First-principles data

Within r2SCAN, Tb4GaSbS9 (Aea2) is found to have an electron density-of-states effective mass of 3.1 m₀, a conduction-band effective DOS at 300 K of 1.4e+20 cm⁻³, an energy offset of the second conduction band from the first of 0.00 eV, an effective hole mass of 2.7 m₀, a hole DOS mass m_dh of 4.9 m₀ and a N_v at 300 K of 2.8e+20 cm⁻³. NpCs4O5 (I4/m, tetragonal) was studied in r2SCAN+rVV10, where its electron density-of-states effective mass equals 0.90 m₀, its conduction-band effective DOS at 300 K equals 2.1e+19 cm⁻³, its energy distance to the next-lowest conduction band with the same spin orientation equals 0.15 eV, its hole DOS mass m_dh equals 28 m₀, its N_v at 300 K equals 3.6e+21 cm⁻³ and its E(VB) − E(VB−1) in the spin channel of the valence-band maximum equals 0.68 eV. C7H12Cl6N6O6 (C2, monoclinic) was studied in r2SCAN+rVV10, where its electron density-of-states effective mass equals 4.2 m₀, its conduction-band effective DOS at 300 K equals 2.1e+20 cm⁻³, its energy offset of the second conduction band from the first equals 0.05 eV, its effective hole mass equals 4.9 m₀, its hole DOS mass m_dh equals 9.2 m₀ and its N_v at 300 K equals 7e+20 cm⁻³. ZnAgLi2F6 (P1, triclinic) was studied in r2SCAN, where its electron density-of-states effective mass equals 19 m₀, its conduction-band effective DOS at 300 K equals 2e+21 cm⁻³, its energy distance to the next-lowest conduction band with the same spin orientation equals 3.42 eV, its effective hole mass equals 7.0 m₀, its hole DOS mass m_dh equals 9.6 m₀ and its N_v at 300 K equals 7.5e+20 cm⁻³. Within r2SCAN+U, Co2Bi11O20 (P1, triclinic) is found to have an electron density-of-states effective mass of 2.9 m₀, a conduction-band effective DOS at 300 K of 1.3e+20 cm⁻³, an energy distance to the next-lowest conduction band with the same spin orientation of 0.07 eV, a separation between the spin-up and spin-down conduction band minima of 0.17 eV, an effective hole mass of 1.7 m₀ and a hole DOS mass m_dh of 1.0 m₀. Zn2MgSe3 (Cc, monoclinic) was studied in r2SCAN, where its electron density-of-states effective mass equals 0.16 m₀, its conduction-band effective DOS at 300 K equals 1.6e+18 cm⁻³, its energy offset of the second conduction band from the first equals 1.15 eV, its effective hole mass equals 0.85 m₀, its hole DOS mass m_dh equals 2.1 m₀ and its N_v at 300 K equals 7.6e+19 cm⁻³. Rb3Ba2PuO6 (C2/m) was studied in r2SCAN, where its electron density-of-states effective mass equals 26 m₀, its conduction-band effective DOS at 300 K equals 3.3e+21 cm⁻³, its energy distance to the next-lowest conduction band with the same spin orientation equals 0.41 eV, its effective hole mass equals 8.6 m₀, its hole DOS mass m_dh equals 8.3 m₀ and its N_v at 300 K equals 6e+20 cm⁻³. Zr2ON2 (P1, triclinic) was studied in r2SCAN, where its electron density-of-states effective mass equals 0.68 m₀, its conduction-band effective DOS at 300 K equals 1.4e+19 cm⁻³, its energy offset of the second conduction band from the first equals 0.66 eV, its effective hole mass equals 2.8 m₀, its hole DOS mass m_dh equals 4.7 m₀ and its N_v at 300 K equals 2.5e+20 cm⁻³.